V<sub>3</sub>Mn<sub>5</sub> in Cmmm | r²SCAN | Fermi-level density of states: 0.33 per eV per atom